| compound | symmetry | method | theoretical energy gap at the GLLB-SC level [eV] |
|---|---|---|---|
| Ca2 Mg1 O6 W1 | P2_1/c | GLLB-SC | 5.67 |